With r²SCAN+rVV10 with HSE06 band edges, we obtain for interstitial Bi in Ba2MgBi2 (Cmc21) (in the growth that favours it most) (remark: further charges may be stable) a defect formation energy ΔH_D,q (q = +3, E_F = E_V) of 1.00 eV, a defect formation energy ΔH_D,q (q = +2, E_F = E_V) of 0.73 eV, a defect formation energy ΔH_D,q (q = +1, E_F = E_V) of 1.03 eV, a defect formation energy ΔH_D,q (q = 0, E_F = E_V) of 1.27 eV, a defect formation energy ΔH_D,q (q = -1, E_F = E_V) of 1.81 eV and a defect formation energy ΔH_D,q (q = -2, E_F = E_V) of 3.31 eV.